Calculated properties

At the HSE06 level, a neutral S vacancy (site 3 of 3) in MgPb4S5 (Immm) (30-atom cell) shows a calculated widest DOS gap near the Fermi level EF of 0.950 eV and a calculated energy gap between occupied and unoccupied states of 0.950 eV.

At the r2SCAN+rVV10 level, La6BiAs5 (C2/m) shows a zz component of the Bi electric-field-gradient tensor in its principal axis system of 0.88 ×10²¹ V/m², a Bi quadrupolar asymmetry parameter ηQ of 0.42, a Bi quadrupolar coupling magnitude of 9.00 MHz and a highest ν_NQR(Bi) of 1.48 MHz.

According to r2SCAN with spin–orbit coupling, electron transport in M'-lutetium orthotantalate has a Seebeck coefficient at 300 K and a carrier concentration of 1e+18 cm⁻³ of -662 μV K⁻¹, a Seebeck coefficient at 300 K and a carrier concentration of 1e+19 cm⁻³ of -464 μV K⁻¹, a Seebeck coefficient at 300 K and a carrier concentration of 1e+20 cm⁻³ of -269 μV K⁻¹ and a Seebeck coefficient at 300 K and a carrier concentration of 1e+21 cm⁻³ of -100 μV K⁻¹.

According to r2SCAN, Zn2TeO5 (C2/c, monoclinic) (at T = 600 K) has a lattice component of thermal conductivity (κl) of 2.0 W/(m·K), a κ_lat without phonon-isotope scattering of 2.0 W/(m·K), a phonon thermal conductivity κph in grains of size 100 nm of 1.8 W/(m·K), a lattice thermal diffusivity of 0.57 mm²/s, a constant-volume heat capacity of 3.43 MJ/(m³ K) and an anharmonic phonon line width in % of frequency (heat-capacity-weighted average) of 6.7.

At the r2SCAN with spin–orbit coupling level, electron transport in Ca2GaNbO6 (C2/m, monoclinic) shows a Seebeck coefficient at 600 K and a carrier concentration of 1e+18 cm⁻³ of -732 μV K⁻¹, a Seebeck coefficient at 600 K and a carrier concentration of 1e+19 cm⁻³ of -534 μV K⁻¹, a Seebeck coefficient at 600 K and a carrier concentration of 1e+20 cm⁻³ of -340 μV K⁻¹ and a Seebeck coefficient at 600 K and a carrier concentration of 1e+21 cm⁻³ of -170 μV K⁻¹.

According to HSE06, CdBeSe2 (P-4m2, tetragonal) has a calculated direct band gap of 2.47 eV, a calculated fundamental gap including spin–orbit effects of 2.34 eV and a calculated Eg^dir (with SOC) of 2.34 eV.

According to r2SCAN+rVV10 with HSE06 band edges, the CuS(0001)/Ca3VN3(010) interface (remark: this method failed a lab check: a barrier's change between two metals on one substrate) has an n-type barrier height of 1.46 eV and a p-type barrier height of 0.45 eV.

At the PBEsol level, Sr3AgPd2Zn3Ga3 (Cm) (remark: doubtful: it relaxed to a cell whose proportions differ from the given one's by over 8%) shows an aggregate compressional wave velocity VP of 3.621 km s⁻¹, an isotropic aggregate VS of 1.740 km s⁻¹ and an elastic Debye temperature θD of 206.2 K.

At the r2SCAN level, Mg6O5Se (C2/m, monoclinic) shows a compression modulus of 129 GPa.

According to r2SCAN+rVV10, SbSeF (P3m1, trigonal) has an ab-plane effective electron mass of 0.21 m_0 and an electron effective mass along [001] of 0.27 m_0.

According to r2SCAN, SrIrGa2 (P63/mmc, hexagonal) has a compression modulus of 78 GPa.

According to r2SCAN+U shifted to the HSE06 gap, NaMoF4 (P21/c, monoclinic) has a direct absorption onset at α = 1 μm⁻¹ of 4.45 eV, a calculated absorption edge offset above Eg of 0.40 eV, a direct absorption onset at α = 10 μm⁻¹ of 7.70 eV, an absorption coefficient at 589 nm from direct transitions of 0.00 per μm and an ideal solar cell efficiency η (thickness L = 0.5 μm, direct absorption) of 0.0 %.

According to HSEsol, Ir3Pd (Pmmn, orthorhombic) (with the lattice vectors of Co3Pd) has a calculated bandgap energy of 0.00 eV.

At the DD-r2SCANH with spin-orbit coupling level, Ag3VS4 (P-43m, cubic) shows an excess of the smallest direct bandgap over the fundamental bandgap at the DD-r2SCANH level of 0.24 eV.

At the r2SCAN level, HfPdAu6 (C2/m, monoclinic) shows a Pd quadrupolar coupling magnitude of 27.8 MHz and a highest ν_NQR(Pd) of 8.33 MHz.

At the r2SCAN level, Co2NiSi2 (P4/mbm) shows an E_f of -0.34 eV/atom.

According to r2SCAN with HSE06 band edges, the point defect Li_Ca in ekanite (Ca2ThSi8O20) (remark: further charges may be stable) has a number of unpaired spins in charge state 0 of 1 and a number of unpaired spins in charge state -1 of 0.00.

At the r2SCAN+U+rVV10 level, CuRe2(NH3)4O8 (P-1, triclinic) shows an average Cu Bader charge of 1.14 e, an average Re Bader charge of 2.92 e, an average O Bader charge of -0.95 e, an average N Bader charge of -1.16 e and an average H Bader charge of 0.44 e.

At the AM05 level, CoNiIr4Si4 (P-3m1) (1 + 1 superlattice) shows an average DOS within approximately ±0.4 eV of the Fermi level of 0.365 states/eV per atom.

At the r2SCAN level, Hf2Zr4In3N3 (C2/c, monoclinic) shows a closest Hf–N contact distance of 2.23 Å, a closest Zr–N contact distance of 2.28 Å and a closest Hf–In contact distance of 3.10 Å.

At the rVV10 level, 2H-WTe2 (P63/mmc) (-0.8% uniaxial strain along [0001]) shows an energy relative to the unstrained structure of 0.268 meV atom⁻¹ and an axial stress under uniaxial loading (tensile positive) of -0.398 GPa.

At the HSE06 level, P on S's site in Th2S5 (Pbcn) (site 8d at 0.1 0.4 0.15) shows a (0/-1) defect level above the top of the valence band of 0.55 eV and a (0/-1) defect level below the bottom of the conduction band of 2.18 eV.

According to r2SCAN, LaFeGe3 (I4mm, tetragonal) has a percent change in lattice parameter a per 1% change in volume of 0.32 and a percentage lattice strain Δc/c at 1% volume dilatation of 0.35.

At the r2SCAN+rVV10 level, RbAcSe2 (R-3m, rhombohedral) shows a CBM effective mass of 0.56 m_0.

At the r2SCAN level, a (10-10)-oriented hexagonal InGaO3 surface shows a surface energy per unit area of 1.16 J/m².

According to r2SCAN, AmSbO4 (P21/c, monoclinic) has a size of the spin moment per americium atom with spin-orbit interaction included of 5.22 μ_B.

Measurements on NdFeO3 (Pnma) find an optical gap of 2.06 eV (orthorhombic). According to PBE0, orthorhombic neodymium ferrite (remark: 4f levels left out) has a calculated bandgap energy of 4.38 eV.

According to r2SCAN, LuZrTi2P2 (I4mm, tetragonal) (biaxially strained by +1.5% in the (001) plane) (remark: without LO-TO splitting) has a highest optical phonon frequency at Γ of 339 cm⁻¹.

At the HSE06 level, Cs2NiPdC4N4Br2 (I4/mmm, tetragonal) (remark: doubtful: it includes the strain energy of another functional's geometry) shows an energy relative to the composition-weighted average of CsNiC2N2Br and CsPdC2N2Br in their I4/mmm forms of -36.91 meV atom⁻¹.

At the LDA level, MgZrIrTl (F-43m, cubic) shows an orientationally averaged effective hole mass (harmonic average) of 0.492 m_0, a modulus of rigidity (Hill average) of 36.55 GPa, an isotropic Young's modulus in the Voigt–Reuss–Hill (VRH) scheme of 101.3 GPa, an elastic stiffness c11 of 159.7 GPa and an elastic stiffness c12 of 142.2 GPa.

According to r2SCAN+rVV10, P3221 SiO2(01-11) on Pmc21 ScAlN2(110) [wurtzite (10-10)] has an interface separation energy of 2.00 J/m², a smallest cross-interface atomic separation of 1.70 Å and a potential step due to the interface dipole of 0.718 eV.

Experiment gives Gd3Ga5O12 (Ia-3d) a C44 of 90.42 GPa (garnet, single crystal). At the HSE06+D3 level, GGG garnet shows an elastic stiffness c33 of 298 GPa, an elastic stiffness c44 of 92.4 GPa and an elastic stiffness c66 of 92.4 GPa.